Simulation summary

r2SCAN meta-GGA predicts that MgBi2O6 (P42/mnm) has a volume of the unit cell (18 atoms) of 228.9 Å³. DFT (PBEsol) predicts that LaNi2CuZn2 (Cmmm) has a volume of the unit cell of 183.6 Å³, a number of formula units Z of 2 and a volume per atom of 15.30 Å³. DFT (PBEsol) gives Mg4Pd2GaAl (P-6m2) a volume of the unit cell of 142.2 Å³ and a number of formula units Z of 1. SevenNet-l3i5 (machine-learned potential) predicts that Mn3CoNi8 (P4/mmm) has a volume of the unit cell (12 atoms) of 135.1 Å³ and a volume per atom of 11.25 Å³.